DFT results

crystal & symmetry & system & functional & result \\
\hline
Ag$_8$Cu$_4$Sr & I4/mmm & - & DFT-r2SCAN & distance to the convex hull 51 meV atom⁻¹; cohesion energy 3.13 eV atom⁻¹; total density of states (TDOS) at E$_F$ 0.29 per eV per atom; band value of the electronic specific heat coefficient 9.0 mJ/(mol K²); calculated density 9.05 g/cm³ \\
Al$_5$Ti & Cmmm & - & DFT-r2SCAN & distance to the convex hull 79 meV atom⁻¹; cohesion energy 3.99 eV atom⁻¹; total density of states (TDOS) at E$_F$ 0.66 per eV per atom; band value of the electronic specific heat coefficient 9.36 mJ/(mol K²); calculated density 3.21 g/cm³ \\
NiAu & P4/nmm & (001) surface, 13.9 Å film & PBEsol+DMFT & electronic specific heat coefficient 18.858 mJ/(mol K²) \\
F$_6$Ga$_2$Si & Pnnm & - & DFT-r2SCAN & C$_V$ at 50 K 63.9 J/(mol K); C$_V$ at 100 K 100.8 J/(mol K); C$_V$ at 200 K 152.1 J/(mol K); C$_V$ at 298 K 180.9 J/(mol K); C$_V$ at 600 K 210.6 J/(mol K); C$_V$ at 1000 K 219.6 J/(mol K) \\
LaCoGaN & P4/nmm & - & DFT-r2SCAN & distance to the convex hull 69 meV atom⁻¹; cohesion energy 4.89 eV atom⁻¹; total density of states (TDOS) at E$_F$ 0.38 per eV per atom; band value of the electronic specific heat coefficient 3.56 mJ/(mol K²); calculated density 7.23 g/cm³ \\
Ta2ON2 & Pmn21 & - & PET-MAD, harmonic, on a structure that the potential relaxed and DFT didn't & upper edge divided by lower edge of the lowest-frequency gap in the phonon spectrum computed with a machine-learning force field (1 without a gap) 1.07; ZPE (MLIP) 68.5 meV atom⁻¹; vibrational entropy at 298 K by a learned potential 96.5 J/(mol K) \\
CuSe$_4$V$_2$ & C2/m & - & PBEsol+DMFT & electronic specific heat coefficient 26.789 mJ/(mol K²) \\
Cu$_2$HgO$_4$ & I4$_1$/amd & - & DFT-r2SCAN & S$_{vib}$ at 50 K 26.6 J/(mol K); S$_{vib}$ at 100 K 58.8 J/(mol K); S$_{vib}$ at 200 K 116.9 J/(mol K); S$_{vib}$ at 298 K 165.2 J/(mol K); S$_{vib}$ at 600 K 270.2 J/(mol K); S$_{vib}$ at 1000 K 354.9 J/(mol K) \\